Calculations on B14 Be1 Li1 (space group #74) with r2SCAN meta-GGA yield a convex hull distance ΔE$_{hull}$ of 7 meV atom⁻¹, a cohesive energy of the solid of 5.87 eV per atom, a D(E$_F$) of 0.15 per eV per atom, a γ$_{bare}$ of 5.6 mJ/(mol K²) and a D$_{calc}$ of 2.35 g/cm3.
With r2SCAN meta-GGA, we obtain for filled beta-Mn-type Mo$_3$Pt$_2$N a convex hull distance ΔE$_{hull}$ of 3 meV atom⁻¹, a cohesive energy of the solid of 5.92 eV per atom, a D(E$_F$) of 0.22 per eV per atom, a γ$_{bare}$ of 3.06 mJ/(mol K²), a D$_{calc}$ of 14.29 g/cm3 and a formation energy with SOC of -0.407 eV per atom.
Calculations on H2 Np1 Ru1 Sb1 (space group #63) with r2SCAN meta-GGA yield a convex hull distance ΔE$_{hull}$ of 12 meV atom⁻¹, a cohesive energy of the solid of 4.09 eV per atom, a D(E$_F$) of 0.37 per eV per atom, a γ$_{bare}$ of 4.35 mJ/(mol K²), a D$_{calc}$ of 10.96 g/cm3 and a formation energy with SOC of -0.482 eV per atom.
With r2SCAN meta-GGA, we obtain for La4 Ni3 Pb4 (space group #146) a convex hull distance ΔE$_{hull}$ of 205 meV atom⁻¹, a cohesive energy of the solid of 4.11 eV per atom, a D(E$_F$) of 0.70 per eV per atom, a γ$_{bare}$ of 18.0 mJ/(mol K²), a D$_{calc}$ of 8.89 g/cm3 and a formation energy with SOC of -0.405 eV per atom.
With r2SCAN meta-GGA, we obtain for Sr1 Zn5 (space group #62) a convex hull distance ΔE$_{hull}$ of 0.0 meV atom⁻¹, a cohesive energy of the solid of 1.79 eV per atom, a D(E$_F$) of 0.39 per eV per atom, a γ$_{bare}$ of 5.46 mJ/(mol K²) and a D$_{calc}$ of 6.13 g/cm3.
With r2SCAN meta-GGA, we obtain for Cr1 Fe1 Ru2 (space group #123) a convex hull distance ΔE$_{hull}$ of 99 meV atom⁻¹, a cohesive energy of the solid of 5.09 eV per atom, a D(E$_F$) of 0.92 per eV per atom, a γ$_{bare}$ of 8.68 mJ/(mol K²) and a D$_{calc}$ of 9.88 g/cm3.
With r2SCAN meta-GGA, we obtain for Pd6 Sc1 Zr1 (space group #123) a convex hull distance ΔE$_{hull}$ of 0.0 meV atom⁻¹, a cohesive energy of the solid of 5.17 eV per atom, a D(E$_F$) of 0.21 per eV per atom, a γ$_{bare}$ of 4.00 mJ/(mol K²) and a D$_{calc}$ of 10.17 g/cm3.
Calculations on Mg2TiIr3 (space group Cmmm) with r2SCAN meta-GGA yield a convex hull distance ΔE$_{hull}$ of 0.0 meV atom⁻¹, a cohesive energy of the solid of 5.63 eV per atom, a D(E$_F$) of 0.27 per eV per atom, a γ$_{bare}$ of 3.78 mJ/(mol K²), a D$_{calc}$ of 12.71 g/cm3 and a formation energy with SOC of -0.697 eV per atom.